First-principles data

* orthorhombic SrMg5Ag2 (#71): DFT-r2SCAN interband imaginary permittivity ε″ at 0.5 eV 106, interband imaginary permittivity ε″ at 0.75 eV 55, interband imaginary permittivity ε″ at 1 eV 25, interband imaginary permittivity ε″ at 1.25 eV 16, interband imaginary permittivity ε″ at 1.5 eV 14, interband imaginary permittivity ε″ at 2 eV 9.6
* orthorhombic CsMnPuS3 (#63): r2SCAN+rVV10 volume 28.1 Å3/atom
* rhombohedral CaHfN2 (#166): DFT-HSE06 calculated direct gap Eg^dir 2.31 eV
* tetragonal YCoAl5 (#123), +2% [100] uniaxial strain: DFT-r2SCAN lowest optical phonon frequency at Γ (imaginary shown as negative) 155.4 cm-1
* 6R-CaSi2 (R-3m), (11-20) surface, 7.7 Å film: mBEEF N(E) within ~0.2 eV of EF 0.287 states/eV per atom
* Sr3Al2N4 (Pnna): DFT-r2SCAN thermal pressure coefficient along the a axis at room temperature 2.5 MPa/K, b-axis thermal pressure coefficient at room temperature 2.0 MPa/K, thermal pressure coefficient along the c axis at room temperature 2.8 MPa/K
* tetragonal AcSF (#129), S-site vacancy: r2SCAN with HSE06 band edges (remark: further charges may be stable) number of unpaired electrons per defect of charge +2 0.00, number of unpaired electrons per defect of charge +1 1
* rhombohedral LaY2Ni9 (#166): DFT-r2SCAN La 5d projected DOS at the Fermi level (states/eV per La atom) 0.43, La 4f projected DOS at the Fermi level (states/eV per La atom) 0.060, Y 4d projected DOS at the Fermi level (states/eV per Y atom) 0.42, Ni 3d projected DOS at the Fermi level (states/eV per Ni atom) 0.76
* orthorhombic MgNiMnO4 (#51): r2SCAN+U bulk elastic modulus 144 GPa
* tetragonal Sr4Au3Bi (#139): DFT-r2SCAN density of states at the Fermi energy including spin-orbit interaction 0.45 per eV per atom
* K2Cu5(OH)4Cl8·2H2O (Pc): r2SCAN+U number of electrons in occupied 1s states per H atom 0.3, occupied H 1s band center relative to the valence band maximum -6.52 eV, number of electrons in occupied 3p states per Cl atom 5.6, occupied Cl 3p band center relative to the valence band maximum -1.54 eV
* AmSb (Fm-3m), (100) surface, ending in AmSb over AmSb: r2SCAN+rVV10 surface energy γ 0.73 J m-2
* BaYbZn2Sn2 (P-3m1): DFT-r2SCAN Ba 5d projected DOS at the Fermi level (states/eV per Ba atom) 0.21, Yb 5d projected DOS at the Fermi level (states/eV per Yb atom) 0.29, Yb 4f projected DOS at the Fermi level (states/eV per Yb atom) 0.70, Zn 3d projected DOS at the Fermi level (states/eV per Zn atom) 0.006, Sn 5s projected DOS at the Fermi level (states/eV per Sn atom) 0.011, Sn 5p projected DOS at the Fermi level (states/eV per Sn atom) 0.23
* BaIr2Ge2 (I4/mmm): DFT-r2SCAN calculated band gap including spin-orbit coupling 0.00 eV
* tetragonal germanium disulfide (GeS2) (#137): r2SCAN+rVV10 G-modulus 19.3 GPa, Young's modulus (Y) 48.9 GPa, Poisson's coefficient ν 0.26, crystal density 3.42 g/cc, incompressibility K 25.9 GPa, universal anisotropy factor AU 7.5; vs observed: GeS2 (amorphous): shear modulus = 8.9 GPa, Young's modulus = 20 GPa, bulk modulus = 13.5 GPa; GeS2 (orthorhombic, Fdd2): density = 2.94 g/cm³ (287 K)
* Ca2HfWO6 (P21/c): DFT-HSE06 maximum absolute local magnetic moment on W (atomic-sphere integration) 0.89 μB